| Crystal | Symmetry | Case | Method | Remark | Result |
|---|---|---|---|---|---|
| orthorhombic Mg$_{3}$InGa$_{7}$ | Cmcm | - | r2SCAN | - | Fermi-level density of states 0.29 per eV per atom |
| orthorhombic InAsS$_{3}$ | Pnma | S antisite on the In site | r2SCAN+rVV10 with HSE06 band edges | further charges may be stable | E(1+/1−) - E$_{VBM}$ 1.17 eV; E$_{CBM}$ - E(1+/1−) 0.49 eV |
| cubic ReBe$_{22}$ | Fd-3m | - | r2SCAN | - | unscreened Drude ħω_p 3.78 eV; solar absorptance α$_{s}$ (opaque) 43 %; luminous transmittance of a 10 nm thick film 21 %; mean imaginary part of the interband dielectric function from 800 to 2500 nm 32 |
| tetragonal PuSF | P4/nmm | - | r2SCAN | - | net spin moment 1.67 μB per atom |
| orthorhombic barium tungstate | Cmcm | hole-type charge carriers | r2SCAN + SOC | - | Seebeck coefficient at 300 K and a carrier concentration of 1e+18 cm⁻³ 752 μV/K; Seebeck coefficient at 300 K and a carrier concentration of 1e+19 cm⁻³ 554 μV/K; Seebeck coefficient at 300 K and a carrier concentration of 1e+20 cm⁻³ 361 μV/K; Seebeck coefficient at 300 K and a carrier concentration of 1e+21 cm⁻³ 194 μV/K |
| orthorhombic Ti$_{3}$Co$_{3}$RuAl | C222$_{1}$ | - | PBEsol+DMFT | - | maximum long-time d-shell magnetic moment in the paramagnetic phase 0.407 μ_B; highest instantaneous on-site magnetic moment of the d electrons 1.588 μ_B; m*/m$_{band}$ 1.573 |
| C14H14CdCl2N2O4 | P-1 | - | r2SCAN+rVV10 | - | stiffness coefficient c$_{44}$ 20.1 GPa; stiffness coefficient c$_{55}$ 6.6 GPa; stiffness coefficient c$_{66}$ 3.5 GPa; stiffness coefficient c$_{14}$ -4.2 GPa; stiffness coefficient c$_{15}$ -2.6 GPa; stiffness coefficient c$_{16}$ 1.9 GPa |
| monoclinic C$_{14}$H$_{10}$N$_{2}$O$_{5}$Zn | P2/c | - | r2SCAN+rVV10 | - | c-axis hole mass m$_{h}$,c 24 m_e; hole effective mass along [010] 43 m_e |
| monoclinic lithium hexafluorotitanate(III) | C2/c | - | r2SCAN+U | - | net spin moment 0.10 μB per atom |
| orthorhombic Li$_{5}$Pd$_{6}$Ge | Cmmm | - | r2SCAN | - | number of electrons in occupied 4d states per Pd atom 9.5; palladium 4d band centre (filled states only, Fermi level at zero) -2.84 eV; number of electrons in occupied 4s states per Ge atom 1.4; germanium 4s band centre (filled states only, Fermi level at zero) -9.33 eV; number of electrons in occupied 4p states per Ge atom 2.8; germanium 4p band centre (filled states only, Fermi level at zero) -4.18 eV |
| SrCrMn2F8 (strontium chromium manganese fluoride) | Cmmm | (100) surface, 7.0 Å thick film | r2SCAN | not the ground state | surface formation energy 0.40 J m-2 |
| orthorhombic Zr$_{3}$C | Pnma | - | r2SCAN | the magnetic order is undecided | maximum local magnetic moment 0.09 μ_B; magnetisation μ$_{0M}$ 0.09 T; absolute DOS spin polarization at E$_{F}$ 4 % |
| monoclinic Sr$_{8}$Ru$_{3}$N$_{8}$ | C2/m | 99Ru nuclear gamma resonance (NGR) spectrum | r2SCAN | - | average isomer shift relative to Ru metal 0.34 mm/s |
| monoclinic Rb$_{3}$BaCe$_{2}$S$_{6}$ | C2/m | - | r2SCAN+rVV10 | - | volume dependence of the magnetic moment, ∂ln m/∂ln V 0.33; incompressibility K 38.9 GPa |
| cubic copper(I) oxide | Fd-3m | - | r2SCAN + SOC | The undoped crystal's own electrons and holes change the coefficient by 10 μV/K or more up to 10¹⁸ per cm³ at 900 K, and the second set's often at heavier doping and lower temperature too. Those values hang on the gap, and on giving electrons and holes the same relaxation time. r2SCAN usually makes a gap too narrow. HSE06 gives these bands a gap of 2.55 eV | undoped thermopower S at 600 K with relaxation time inversely proportional to the DOS -688 μV/K; undoped thermopower S at 900 K with relaxation time inversely proportional to the DOS -562 μV/K |
| tetragonal RePt$_{8}$ | I4/mmm | - | HSE06 | - | theoretical energy band gap 0.00 eV |